Computed values

r²SCAN+U+rVV10 predicts that Co(H₃PO₄)₂(H₂PO₄)₂ (P-1) has an elastic stiffness constant C45 of -0.5 GPa, an elastic stiffness constant C46 of -1.3 GPa and an elastic stiffness constant C56 of 1.2 GPa.
r²SCAN+rVV10 predicts that ZrSe₂Cl₁₂ (Fdd2) has an elastic stiffness constant C44 of 8.9 GPa, an elastic stiffness constant C55 of 9.5 GPa and an elastic stiffness constant C66 of 4.6 GPa.